Computed values

crystal & symmetry & system & theory & remark & result \\
\hline
Mn-Co-Ga compound MnCo5Ga2 & I4/mmm, No. 139 & - & r²SCAN & - & elongation of the Wulff shape 1.034; flatness of the equilibrium crystal shape 1; weighted surface energy γ̄ (Wulff shape) 2.04 J/m^2; energy of formation of a 5 nm nanocrystal 0.045 eV/atom; degree of sphericity of the equilibrium crystal habit 0.95 \\
SnCdSe2 & P4/mmm & (110) surface, 8.7 Å film & PBEsol & - & N(E) within ~0.2 eV of E_F 0.137 states/eV per atom \\
Ni-Pd-Pt-Pb compound Ni3PdPt4Pb4 & I4mm, No. 107 & - & PET-OMat-S (machine-learned potential) & - & B_0 108 GPa \\
rubidium cobalt uranium sulfide RbCoUS3 & Cmcm, No. 63 & - & r²SCAN & - & E_coh 4.76 eV/atom; crystallographic density D_x 5.28 g/cm3 \\
Y-Rh-Bi compound YRhBi2 & I4/mmm, No. 139 & - & HSE06 & - & magnitude of the largest Rh magnetic moment within atomic spheres 0.61 μB \\
lanthanum manganese nitride LaMnN3 & P-1, No. 2 & - & r²SCAN & - & single-crystal elastic constant C44 44.9 GPa; single-crystal elastic constant C55 51.0 GPa; single-crystal elastic constant C66 27.2 GPa; single-crystal elastic constant C14 -5.8 GPa; single-crystal elastic constant C15 -42.4 GPa; single-crystal elastic constant C16 -14.9 GPa \\
Ge2SSe & Pmn2_1, No. 31 & - & r2SCAN+rVV10 & - & first-shell S bond distance (max.) 2.450 Å \\
silver cadmium indium sulfide AgCd3InS5 & P1, No. 1 & (01-1)-oriented surface & r²SCAN & - & surface energy per unit area 0.35 J/m^2 \\
Y-Sc-Ir compound YSc2Ir & Cmcm, No. 63 & 193Ir Mössbauer spectroscopy & r²SCAN & - & Ir isomer shift relative to Ir metal 2.63 mm/s \\
KIF2 & P6_3/mmc, No. 194 & +1.5% (10-10) biaxial strain & HSEsol & without LO-TO splitting & ω_max(Γ) 484 1/cm \\
hafnium boride Hf3B4 & Immm, No. 71 & - & r²SCAN & - & single-axis rms displacement u_rms (Hf, 298 K) 0.046 Å; single-axis rms displacement u_rms (B, 298 K) 0.062 Å \\
YbBiGeO5 & Pbca, No. 61 & - & r²SCAN & - & hole mass along the a-axis 12 m_e \\
Zr-Au-Ga compound Zr3Au2Ga & P4/mmm, No. 123 & - & LDA & - & ΔH_f -0.60 eV/atom \\
orthorhombic Sb2S3(100)/tetragonal PrOBr(001) & - & - & r2SCAN+rVV10 with HSE06 band edges & 4f levels left out & band offset VBM(film) − VBM(substrate) 1.91 eV; band offset CBM(film) − CBM(substrate) -1.69 eV \\
barium lutetium oxide Ba2Lu2O5 & P4/mmm, No. 123 & - & PBEsol & - & second-order elastic constant C13 62.95 GPa; second-order elastic constant C33 131.6 GPa; second-order elastic constant C44 40.05 GPa; Poisson's ratio (Hill) 0.387 \\
BeZnGe2As4 & I-42m, No. 121 & Al_Ge & a hydrogen-like model (on r2SCAN's band mass) & a hydrogen-like estimate & acceptor level above the VBM 0.02 eV; deepest defect transition level, from the nearer of the VBM and CBM 0.02 eV \\
CrBON & Pmc2_1, No. 26 & - & r2SCAN with spin–orbit coupling & - & orbital contribution to the Cr magnetic moment with spins oriented along the c axis -0.013 μB \\
Zr3Ni2Ru & P4/mmm & - & r²SCAN & - & plasma frequency ω_p 4.40 eV; √⟨v_F²⟩ 4.10 ×10⁵ m/s; product of resistivity and mean free path 11.3 ×10⁻¹⁶ Ω m²; minimum plasma frequency 3.79 eV; maximum plasma energy ħω_p 4.67 eV; ρλ product along the best axis 10.1 ×10⁻¹⁶ Ω m² \\
Cs2BiOF5 & I4mm, No. 107 & constrained to the Cs2VOF5 lattice & r2SCAN+D3(BJ)-ATM & - & minimum optical phonon frequency ω_min at the Γ point (imaginary modes negative) 71.93 1/cm; relative permittivity ε_r (electronic contribution, averaged over directions) 2.416; zero-frequency electronic refractive index (directional average) 1.554; linear birefringence (e-ray index minus o-ray index) 0.034 \\
Sn2Pt2SSe7 & Cm, No. 8 & - & rVV10 & - & minimum optical phonon frequency ω_min at the Γ point (imaginary modes negative) 62.33 1/cm \\
Ti-Ru-Pd-Al compound TiRuPdAl & P4mm, No. 99 & - & r²SCAN & - & average interband ε₂ between 800 and 2500 nm 20 \\
cadmium aluminum oxide CdAl2O4 & P-42m, No. 111 & - & rSCAN & - & calculated bandgap 2.96 eV \\
Ba-La-Ag compound Ba3LaAg4 & P4/mmm, No. 123 & (110)-oriented surface, 11.1-Å-thick slab & HISS & doubtful & N(E) within ~0.2 eV of E_F 0.841 states/eV per atom \\
2H-WSe2 & - & H_i-Mo_W & r²SCAN & - & charge-state transition level (+1/0) referenced to the VBM 0.81 eV \\